First-principles data

At the DFT (LDA) level, hexagonal RbNaS (#187) shows an enthalpy of formation of -1.08 eV per atom. At the r2SCAN+rVV10 level, monoclinic InTeSe (#12) shows an enthalpy of formation of -0.41 eV per atom. At the DFT-PBEsol level, tetragonal LuScCu<sub>2</sub>O<sub>2</sub>S<sub>2</sub> (#99) shows an enthalpy of formation of -2.00 eV per atom. At the OFR2 level, cubic Ta<sub>6</sub>PdPt (#200) shows an enthalpy of formation of -0.29 eV per atom. According to DFT-r2SCAN, orthorhombic Ba<sub>2</sub>Au<sub>2</sub>In (#65) has an enthalpy of formation of -0.73 eV per atom. At the DFT-HSE06 level, monoclinic CaNbO<sub>4</sub> (#14) shows an enthalpy of formation of -2.69 eV per atom. At the PET-OMat-S (machine-learned potential) level, monoclinic ordered In<sub>0.5</sub>Al<sub>0.5</sub>Se (#15) shows an enthalpy of formation of -0.70 eV per atom. At the DFT-r2SCAN level, cubic NbCoRhGa (#216) shows an enthalpy of formation of -0.49 eV per atom. At the r2SCAN+U level, monoclinic BaLaCr<sub>2</sub>O<sub>8</sub> (#5) shows an enthalpy of formation of -2.53 eV per atom. According to DFT-r2SCAN, tetragonal La<sub>2</sub>Cu (#139) has an enthalpy of formation of -0.08 eV per atom. According to DFT-r2SCAN, monoclinic AgSi<sub>15</sub>B<sub>8</sub>P<sub>8</sub> (#5) has an enthalpy of formation of -0.12 eV per atom. At the DFT-r2SCAN level, cubic CdIn<sub>5</sub>O<sub>8</sub> (#216) shows an enthalpy of formation of -1.69 eV per atom. At the DFT-r2SCAN level, tetragonal MgFe<sub>2</sub>P<sub>2</sub> (#139) shows an enthalpy of formation of -0.45 eV per atom. According to DFT-r2SCAN, CdHg3S3Te (Pmn21) has an enthalpy of formation of -0.34 eV per atom. According to r2SCAN+D3(BJ)-ATM+SOC, triclinic C<sub>4</sub>N<sub>5</sub>Te<sub>3</sub> (#2) (remark: doubtful: it includes the strain energy of another functional's geometry) has an enthalpy of formation of 0.55 eV per atom. At the DFT-r2SCAN level, Mg3RuO6 (R-3) shows an enthalpy of formation of -2.12 eV per atom. According to DFT-r2SCAN, hexagonal K<sub>3</sub>Co<sub>2</sub>H<sub>9</sub> (#194) has an enthalpy of formation of -0.25 eV per atom. According to MACE-MPA-0 (machine-learned potential), tetragonal MnFe<sub>7</sub>N<sub>2</sub> (#139) has an enthalpy of formation of -0.07 eV per atom. According to DFT-r2SCAN, tetragonal CaZrSb (#129) has an enthalpy of formation of -0.92 eV per atom. At the r2SCAN+rVV10 level, Sr5P3 (C2/m) shows an enthalpy of formation of -1.12 eV per atom. According to MS-PBEl, tetragonal V<sub>6</sub>CrRu (#123) (remark: doubtful: it includes the strain energy of another functional's geometry) has an enthalpy of formation of -0.18 eV per atom. According to PET-MAD-S 1.6 (machine-learned potential), tetragonal V<sub>2</sub>AuAl (#139) has an enthalpy of formation of -0.29 eV per atom. According to r2SCAN+rVV10, rhombohedral CoPt<sub>3</sub>O<sub>8</sub> (#166) has an enthalpy of formation of -0.70 eV per atom. At the DFT-r2SCAN level, rhombohedral Ca<sub>2</sub>Mg<sub>2</sub>Zn<sub>15</sub> (#166) shows an enthalpy of formation of -0.20 eV per atom. At the r2SCAN+rVV10 level, Ta7BiP (Pmmn) shows an enthalpy of formation of -0.23 eV per atom. According to r2SCAN+D3(BJ)-ATM, monoclinic Sc<sub>2</sub>AlN<sub>3</sub> (#12) has an enthalpy of formation of -1.91 eV per atom. At the HSE06+D3(BJ) level, rhombohedral MgPSe<sub>3</sub> (#148) (remark: doubtful: it includes the strain energy of another functional's geometry) shows an enthalpy of formation of -0.73 eV per atom. At the r2SCAN+rVV10 level, orthorhombic Cs<sub>2</sub>InAs (#38) shows an enthalpy of formation of -0.48 eV per atom. At the DFT-r2SCAN level, gudmundite (FeSbS) shows an enthalpy of formation of -0.25 eV per atom. At the DFT-PBEsol level, tetragonal CaPdRuGe<sub>2</sub> (#119) shows an enthalpy of formation of -0.65 eV per atom. At the DFT-PBEsol level, tetragonal Hf<sub>2</sub>TaAu (#123) shows an enthalpy of formation of -0.26 eV per atom. At the r2SCAN+rVV10 level, monoclinic C<sub>10</sub>H<sub>12</sub>IN<sub>3</sub>O<sub>6</sub>S (#11) shows an enthalpy of formation of -0.46 eV per atom.